[SCAN] triclinic In3Al3P5As in P1, substitutional lead impurity at the indium site (site 2 of 3), substituted fraction x = 1/6 (remark: doubtful: it includes the strain energy of another functional's geometry): ΔE_sub = 1.66 eV
[MACE-MPA-0 (machine-learned potential)] hexagonal Zr3Nb2MoN6 in P-6m2, substitutional vanadium impurity at the niobium site, substituted fraction x = 1/8: ΔE_sub = 0.77 eV
[DFT-PBEsol] tetragonal Ba2NdCu2NbO8 in P4/mmm, substitutional strontium impurity at the barium site, substituted fraction x = 1/4: ΔE_sub = 0.19 eV
[DFT-r2SCAN] MgLaRu2Ge2 in P4mm, Cu substituting for Ru, 1 in 8: ΔE_sub = 1.28 eV